Simulation summary

| crystal | symmetry | functional | intrinsic (phonon-limited) resistivity along the easy transport direction at room temperature [micro-ohm cm] | resistivity anisotropy ρ$_{max}$/ρ$_{min}$ | phonon-limited electrical resistivity at 77 K from the Ziman formula [micro-ohm cm] | phonon-limited temperature coefficient of resistivity α (300 K) [% per K] | electron momentum relaxation time at room temperature (Drude model) [fs] | PBEsol plasma energy [eV] |
|---|---|---|---|---|---|---|---|---|
| AlB2-type NbB2 | P6/mmm | GGA-PBEsol | 8.35 | 1.04 | 0.71 | 0.450 | 7.9 | 8.53 |
| ScTa4C4 | I4/m | GGA-PBEsol | 7.74 | 2.32 | 1.37 | 0.442 | 24.5 | 4.00 |